With HSEsol, we obtain for AuInSe2 (I-42m, no. 121) a magnetic moment per formula unit of 0.00 μB.